We ran r²SCAN+U on BiFeSbO6 in P-3 (at 300 K) and found that its frequency below which heat is carried in 100 nm grains (50%) is 64 cm-1 and its frequency below which heat is carried in 100 nm grains (90%) is 234 cm-1.
When BaNiF6 in R-3m is calculated with r²SCAN+U, the bulk modulus is 52 GPa.
When TaFePt6 in P4/mmm is calculated with r²SCAN with spin–orbit coupling, the orbital moments (spins along c, Fe) is 0.027 μB and the orbital moments (spins along a, Fe) is 0.058 μB.
We ran DFT-r2SCAN on ScTi2N in Cmmm and found that its quadrupole coupling size (Ti) is 41.4 MHz, its highest NQR line (Ti) is 8.78 MHz, its field gradient Vzz (N) is 1.34 ×10²¹ V/m², its field gradient's asymmetry (N) is 0.04, its quadrupole coupling size (N) is 0.661 MHz and its highest NQR line (N) is 0.502 MHz.
When BaAgZn2(11-20) in R3m (9.0 Å film) is calculated with r²SCAN+SOC, the surface energy is 0.70 J/m².
When GeSiB2As4O13 in P1 is calculated with DFT-HSE06, the volume is 19.5 Å³ per atom.
When Rb3CeAc2Se6 in C2/m is calculated with r²SCAN+rVV10, the magnetisation is 0.028 T.
We ran DFT-r2SCAN on GaAlS3 in Cc and found that its electron effective mass is 0.38 electron masses.
When a hexagonal LaGa2(0001)/hexagonal Co(0001) junction is calculated with r²SCAN+rVV10, the work of separation is 3.42 J/m², the shortest distance across is 2.53 Å and the contact potential is -0.746 eV.
We ran DFT-r2SCAN on the (010) surface of Y2Sc3Rh2 in C2/m (ending in Y2Sc3Rh2 over Y2Sc3Rh2) and found that its surface energy is 1.23 J/m².
We ran PBE0-1/3+SOC on In2GaPSb2 in P3m1 and found that its calculated smallest direct gap is 0.923 eV.
We ran DFT-r2SCAN on YMg2Pd4In in R-3m and found that its states at the Fermi level is 0.38 per eV per atom.